PdPt2S6 (P-1) by HSE06+D3 => magnetic moment 0.00 μB per formula unit
MnZrF6 (R-3) by DFT-r2SCAN (remark: other calculations of this phase find no net moment) => magnetic moment 5.00 μB per formula unit
Li2PdAg2 (R-3m) by DFT-r2SCAN => magnetic moment 0.00 μB per formula unit
Sc6Cu16Al7 (Fm-3m) by DFT-r2SCAN => magnetic moment 1.04 μB per formula unit
hexagonal Hf<sub>5</sub>Sb<sub>3</sub>N (P6<sub>3</sub>/mcm) by DFT-r2SCAN => magnetic moment 0.00 μB per formula unit
tetragonal Mn<sub>2</sub>SSe (I4<sub>1</sub>/amd) by DFT-PBEsol (remark: not the ground state) => magnetic moment 8.51 μB per formula unit
monoclinic Ni<sub>2</sub>Cl<sub>3</sub>Br (C2/m) by rev-vdW-DF2 (remark: another spin order may be lower) => magnetic moment 4.00 μB per formula unit
Ti4N3 (Cmmm) by DFT-r2SCAN => magnetic moment 0.00 μB per formula unit
SrLi9Co2 (P6/mmm) by DFT-PBEsol (remark: doubtful; another spin order may be lower) => magnetic moment 1.94 μB per formula unit
HfZrMo2O8 (C222) by DFT-r2SCAN (remark: another spin order may be lower) => magnetic moment 4.00 μB per formula unit
wurtzite ZnO (P63mc) by DFT-PBE => magnetic moment 0.00 μB per formula unit
rhombohedral Rb<sub>2</sub>IBr (R-3m) by r2SCAN+rVV10 => magnetic moment 0.00 μB per formula unit
monoclinic NbV<sub>4</sub>O<sub>5</sub> (C2/m) by r2SCAN+U => magnetic moment 0.00 μB per formula unit
triclinic AgZn<sub>3</sub>GaSe<sub>5</sub> (P1) by r2SCAN+rVV10 => magnetic moment 0.00 μB per formula unit
Sr7MgBe13As14 (P3) by DFT-r2SCAN => magnetic moment 0.00 μB per formula unit
Zr3Sb (I-4) by DFT-PBEsol => magnetic moment 0.00 μB per formula unit
SnWO4 (Pnna) by r2SCAN+U => magnetic moment 0.00 μB per formula unit
LaCrO4 (I4_1/a) by vdW-DF2 => magnetic moment 1.00 μB per formula unit
cubic RbSr<sub>3</sub>Ge<sub>2</sub>Ta<sub>2</sub>O<sub>12</sub> (Pn-3m) by DFT-r2SCAN => magnetic moment 0.99 μB per formula unit
triclinic CoSc<sub>10</sub>AlTa<sub>2</sub>Nb<sub>10</sub>O<sub>48</sub> (P1) by DFT-r2SCAN => magnetic moment 0.00 μB per formula unit
HgZn3 (Pnma) by DFT-r2SCAN => magnetic moment 0.00 μB per formula unit
tetragonal HfCuSi<sub>2</sub> (P4/nmm) by DFT-r2SCAN => magnetic moment 0.00 μB per formula unit
Heusler MnCo<sub>2</sub>Ge by DFT-PBEsol => magnetic moment 5.00 μB per formula unit
orthorhombic GdSn<sub>2</sub> (Cmcm) by DFT-r2SCAN => magnetic moment 0.00 μB per formula unit